We ran GGA-PBEsol on body-centered cubic Ta and found that its unit cell volume (2 atoms) is 35.33 Å³.
We ran r²SCAN on Zr4Co7Ga6 intermetallic (No. 229) and found that its unit cell volume (Z = 2) is 498.1 Å³.
When C6H6BFO2 (P21/c) is calculated with r²SCAN+rVV10, the unit cell volume (64 atoms) is 585.0 Å³.
When Mn3CoNi12 intermetallic (No. 123) is calculated with MEAM (force field), the unit cell volume (16 atoms) is 179.4 Å³ and the volume per atom is 11.21 Å³.
We ran r²SCAN on barium mercury germanide (BaHgGe) (No. 194) and found that its unit cell volume (6 atoms) is 182.6 Å³.
We ran r²SCAN on ScBeAlSi2 (P3m1) and found that its unit cell volume (Z = 1) is 85.90 Å³.
We ran PET-OMAD-S (machine-learned potential) on Sb (Pm-3m) and found that its unit cell volume is 28.69 Å³, its number of atoms in the cell is 1 and its volume per atom is 28.69 Å³.
We ran HSE on MgCu2SiS2Se2 (C2) and found that its unit cell volume (16 atoms) is 327.4 Å³ and its volume per atom is 20.46 Å³.
When MgFe4V2O12 (Cm) is calculated with r²SCAN+U, the unit cell volume is 459.0 Å³, the number of atoms in the cell is 38 and the volume per atom is 12.08 Å³.
When In4PTe3 (Pm-3m) is calculated with LDA, the unit cell volume is 210.9 Å³ and the number of atoms in the cell is 8.
When Ga3In2As4Sb (No. 8) is calculated with HISS, the unit cell volume is 512.7 Å³ and the number of formula units Z is 2.
We ran r²SCAN on PbZrO4 (P2/c) and found that its unit cell volume is 157.7 Å³ and its number of formula units Z is 2.
When CsCl-type RhFe is calculated with SevenNet-l3i5 (machine-learned potential), the unit cell volume is 27.49 Å³, the number of atoms in the cell is 2 and the volume per atom is 13.74 Å³.
When ruthenium cobalt nickel silicide (Ru2CoNiSi8) (No. 10) is calculated with r²SCAN, the unit cell volume is 165.1 Å³, the number of formula units Z is 1 and the volume per atom is 13.75 Å³.
When Ca2SnPF3 (No. 164) is calculated with r²SCAN, the unit cell volume is 506.2 Å³, the number of formula units Z is 4 and the volume per atom is 18.08 Å³.
We ran rVV10 on Ge2Bi2S5 (P-3m1) and found that its unit cell volume (Z = 1) is 218.4 Å³ and its volume per atom is 24.26 Å³.
When Nb2Fe3Sn2 (R3m) is calculated with r²SCAN, the unit cell volume (hexagonal axes, Z = 3) is 326.0 Å³.
When lead plutonium oxide (Pb3PuO6) (No. 148) is calculated with r²SCAN+U, the unit cell volume (hexagonal axes, Z = 6) is 1034 Å³ and the volume per atom is 17.23 Å³.
When tantalum niobium carbide (Ta5NbC3) (No. 157) is calculated with r²SCAN+D3(BJ)+SOC, the unit cell volume is 123.2 Å³ and the number of atoms in the cell is 9.
We ran SevenNet-0 (machine-learned potential) on manganese selenide (MnSe) (No. 119) (remark: doubtful) and found that its unit cell volume is 105.5 Å³ and its number of formula units Z is 2.
When PdAg2 (Pnma) is calculated with EAM (force field), the unit cell volume is 198.0 Å³ and the number of formula units Z is 4.
When Zr3TaCr8 intermetallic (No. 160) is calculated with r²SCAN, the unit cell volume (hexagonal axes) is 526.2 Å³ and the number of formula units Z is 3.
We ran r²SCAN+rVV10 on Ge3SbTe6 (No. 11) and found that its unit cell volume is 594.6 Å³, its number of formula units Z is 2 and its volume per atom is 29.73 Å³.
We ran HSE on NbTaCr intermetallic (No. 74) and found that its unit cell volume is 195.1 Å³ and its number of atoms in the cell is 12.